{"compound": "Ca2Co2Sn2C", "space_group": "C2/m", "method": "r2SCAN", "formation energy [eV per atom]": -0.28}
{"compound": "CeNi5Si2", "space_group": "Immm", "method": "r2SCAN", "formation energy [eV per atom]": -0.54}
{"compound": "BaSr3Cu8(BO3)8", "space_group": "P222", "method": "r2SCAN", "formation energy [eV per atom]": -2.10}
{"compound": "HgZn3S2Se2", "space_group": "Pmm2", "method": "r2SCAN", "formation energy [eV per atom]": -0.73}